compound, symmetry, system, functional, remark, result
NiPt3, Pm-3m, on the lattice of TaPt3, LDA, doubtful, degree of spin polarisation around EF -42.95 %
Heusler FeCo2Ge, Fm-3m, "As replacing Fe, 1 in 8", r2SCAN, doubtful, degree of spin polarisation around EF 14.18 %
Ti4WCo5, P4/mmm, -, MS-B86bl, doubtful, degree of spin polarisation around EF 40.24 %
MnCoB2, Pmc2_1, -, PBEsol, -, degree of spin polarisation around EF -40.26 %; largest local magnetic moment (spin contribution) 1.558 μB
Hf2Mn3Fe, R-3m, "neutral Mn antisite on the Hf site, 24-atom cell", HSE06, -, degree of spin polarisation around EF -20.48 %; total spin moment ms of the cell 46.21 μB; largest local magnetic moment (spin contribution) 3.754 μB
ScCrFe2C, P4/mmm, -, PBEsol, -, degree of spin polarisation around EF -39.72 %; largest local magnetic moment (spin contribution) 1.361 μB; shear modulus (VRH average) 98.28 GPa; E_VRH 256.7 GPa; C11 406.2 GPa; C12 139.7 GPa
La2CrCu3P4, P-4m2, on the lattice of La2CrIr3P4, optB88-vdW, -, degree of spin polarisation around EF -10.34 %; largest local magnetic moment (spin contribution) 3.405 μB
CuSnF6, P-31c, -, mBEEF, -, degree of spin polarisation around EF -100 %; largest local magnetic moment (spin contribution) 0.813 μB